{"compound": "CsPaO₃ (110)", "space_group": "Pm3̄m, No. 221", "method": "r²SCAN+rVV10", "surface energy [J m⁻²]": 1.09}
{"compound": "Ce2NiSi3", "space_group": "P-6m2", "system": "(11-20) surface, 4.0 Å film", "method": "r²SCAN", "remark": "doubtful: it includes the strain energy of another functional's geometry", "surface energy [J m⁻²]": 1.51}
{"compound": "corundum-type In2O3", "space_group": "R-3c", "system": "(0001) surface, 4.9 Å film", "method": "GGA-PBE", "remark": "doubtful: it includes the strain energy of another functional's geometry", "surface energy [J m⁻²]": 1.15}
{"compound": "ErPt2Si2", "space_group": "I4/mmm", "system": "(101) surface", "method": "r²SCAN", "surface energy [J m⁻²]": 1.39}
{"compound": "InTeI (111)", "space_group": "P2₁/c, No. 14", "method": "r²SCAN+rVV10", "surface energy [J m⁻²]": 0.23}
{"compound": "Nb₃Rh (110)", "space_group": "Pm3̄n, No. 223", "method": "r²SCAN+rVV10", "surface energy [J m⁻²]": 3.16}
{"compound": "BaPd (311)", "space_group": "Fm3̄m, No. 225", "method": "r²SCAN+rVV10", "surface energy [J m⁻²]": 0.55}
{"compound": "KNiGe", "space_group": "P4/nmm", "system": "(001) surface, no spin", "method": "r²SCAN+rVV10", "surface energy [J m⁻²]": 0.14}